Within PBEsol, FeCo₂Pt₄Ni (space group P2/m) ((100) biaxial strain, ε = -1%) is found to have a maximum distance from Ni to its first-shell neighbors of 2.648 Å and an out-of-plane strain ε⊥ for the (100) orientation of 0.983 %.
Within r2SCAN, Co₅Pd₂Ni₅ (space group C2/m) ((010) biaxial strain, ε = -3%) is found to have a maximum distance from Ni to its first-shell neighbors of 2.643 Å and an out-of-plane strain ε⊥ for the (010) orientation of 3.376 %.
Mn₃Fe₃PdNi (space group Cmcm) (at p = 4.5 GPa) was studied in PBEsol, where its maximum distance from Ni to its first-shell neighbors equals 2.420 Å and its ΔV/V0 equals -2.252 %.